Calculated properties

Task: estimate the r2SCAN meta-GGA result for W3VCN (space group Imm2) (+3% biaxial strain in the (010) plane, other dimensions held).
Answer: lowest optical phonon frequency at Γ (imaginary shown as negative) 80.65 cm^-1

Task: estimate the EAM (force field) result for Pt2CuAl2 (space group P3m1).
Answer: lowest optical phonon frequency at Γ (imaginary shown as negative) 50.08 cm^-1

Task: estimate the PET-OMat-S+D3(BJ) (machine-learned potential) result for Sn3PtS4Se2Te2 (space group P1).
Answer: lowest optical phonon frequency at Γ (imaginary shown as negative) 55.73 cm^-1

Task: estimate the HSE06 hybrid DFT result for Sr2ScBiO6 (space group R-3) (on the lattice of Ba2ScBiO6).
Answer: lowest optical phonon frequency at Γ (imaginary shown as negative) -28.69 cm^-1